Crystal, Space group, Functional, Remark, Result
ZnFeCr₃AlSe₈, #160, MACE-MPA-0 (machine-learned potential), not the ground state, "volume of the conventional unit cell (hexagonal axes, 42 atoms) 890.0 Å³"
Ni₃In₂Sn, #191, r²SCAN, -, unit cell volume (Z = 1) 101.8 Å³; volume per atom 16.97 Å³
NbMo₅, #12, GGA-PBEsol, -, conventional cell volume 187.6 Å³; number of atoms in the cell 12
Pb₂S₄O₆(SO₄), #5, GGA-PBE, -, unit cell volume (Z = 2) 597.0 Å³
MoPt₉Zn₂, #123, r²SCAN, -, conventional cell volume (Z = 1) 179.0 Å³
Y₂Cr₃O₁₂, #32, r²SCAN, -, unit cell volume 1032 Å³; number of formula units Z 4
Mn3CP, Cmcm, GGA-PBEsol, -, unit cell volume 203.1 Å³; number of formula units Z 4
weberite-type La₃TaO₇, -, r2SCANh, -, volume of the unit cell (44 atoms) 657.4 Å³; volume per atom 14.94 Å³
Mo2ReTc, Ama2, r²SCAN, -, unit cell volume 243.2 Å³; number of formula units Z 4; volume per atom 15.20 Å³
MgScIrPt, #216, HSE, -, conventional cell volume 254.8 Å³; number of atoms in the cell 16; volume per atom 15.92 Å³
Ti₂Mo₃, #166, HSE03, -, unit cell volume (hexagonal axes) 233.7 Å³; number of atoms in the cell 15; volume per atom 15.58 Å³
GdNi₂B₂C, #139, GGA-PBEsol, -, volume of the unit cell (12 atoms) 128.1 Å³
ZrTaB₂N, #160, r²SCAN, -, unit cell volume (hexagonal axes) 154.5 Å³; number of atoms in the cell 15; volume per atom 10.30 Å³
TiV₂N₃, #164, r²SCAN, -, volume of the conventional unit cell 55.02 Å³; number of formula units Z 1
NiGe, #194, MACE-MPA-0 (machine-learned potential), -, unit cell volume (4 atoms) 57.14 Å³; volume per atom 14.29 Å³
Ba₆PTe₂Br₃, #12, r2SCAN+rVV10, -, conventional cell volume 915.8 Å³; number of atoms in the cell 24; volume per atom 38.16 Å³